First-principles data

| crystal | space group | system | method | remark | result | measured |
|---|---|---|---|---|---|---|
| MnFe3(PO4)4 | Pm | - | HSE | - | computed lowest direct bandgap 2.90 eV | - |
| Zn3Se2S | Cc | - | GW (G₀W₀@r2SCAN) | - | computed lowest direct bandgap 2.94 eV; quasi-particle pole strength at the valence band top 0.79; quasiparticle weight at the conduction band minimum 0.81; computed SOC-corrected band gap 2.86 eV; computed smallest direct gap including spin–orbit coupling (SOC) 2.86 eV | - |
| anatase TiO2 | - | (001) in-plane biaxial strain of -2% | GGA-PBEsol | - | a 3.698 Å; cell length c 9.881 Å; density ρ 3.926 g/cm3; nearest-neighbor distance averaged over all atoms 1.906 Å; d_min(Ti–first shell) 1.906 Å; first-shell Ti bond distance (max.) 2.009 Å | unstrained TiO2 (anatase, I41/amd): a = 3.785, c = 9.513 Å (powder, diffraction database), density = 3.894 g/cm³ (298 K) |
| MgLa3Y2 | P4/mmm | - | SevenNet-0 (machine-learned potential) | - | ΔEf -0.01 eV/atom | - |
| LaRhGe2 | Cmcm | (010) surface, ending in Ge over La | r²SCAN | - | outward displacement of the outermost Ge atoms relative to the slab centre -0.15 Å | - |
| La2CoGa | P21/m | - | r²SCAN | - | average volume per atom 25.4 Å³ per atom | - |
| Tl3NpTi2Te6 | C2/m | - | HSE | - | computed energy gap 0.42 eV | - |
| Mg2Ti3O8 | P63mc | - | HSE | - | computed lowest direct bandgap 4.51 eV | - |
| RbAlBiH | P3m1 | - | SG4 | doubtful | mean clamped-ion dielectric constant 11.74; static refractive index n(0) averaged over directions 3.427 | - |
| Na4SeO5 | I4 | - | GGA-PBEsol | - | conduction-band effective mass 0.52 m₀ | - |
| Sc3Ni8Ag | R3m | - | r²SCAN | - | mean Bader basin volume V_Bader of Sc 10.4 Å^3; mean Bader basin volume V_Bader of Ni 13.7 Å^3; mean Bader basin volume V_Bader of Ag 17.3 Å^3 | - |
| chalcopyrite ZnGeAs2 | - | germanium-on-zinc antisite, at the chemical potential limit most favorable to the defect | r2SCAN with HSE06 band edges | - | ΔEf(q = +2) with the Fermi energy at the VBM 0.08 eV; ΔEf(q = +1) with the Fermi energy at the VBM 0.82 eV; ΔEf(q = 0) with the Fermi energy at the VBM 1.81 eV; ΔEf(q = -1) with the Fermi energy at the VBM 3.58 eV; ΔEf(q = -2) with the Fermi energy at the VBM 4.73 eV | - |
| Fr2NaYCl6 | Fm-3m | - | r2SCAN+rVV10 | - | E_hull 0.0 meV/atom; density ρ 4.18 g/cm3; formation energy with SOC -2.522 eV/atom | - |
| o-HfO2 | Pca21 | cerium substituting for hafnium | r2SCAN with HSE06 band edges | further charges may be stable | emission linewidth at 300 K for hole capture by the -1 charge state 0.65 eV | - |
| SrAl2Sn2 | I4/mmm | - | r²SCAN | - | interband part of Im ε(ω) at a photon energy of 3 eV 23; interband part of Im ε(ω) at a photon energy of 5 eV 4.1 | - |
| MgCu4Sn | F-43m | - | r²SCAN | - | shear modulus of elasticity 64 GPa; elastic modulus 162 GPa | - |